DFT results

Calculations on orthorhombic Cu2HgHfTe4 (space group Pma2) with HSEsol yield an E_f of -0.50 eV/atom.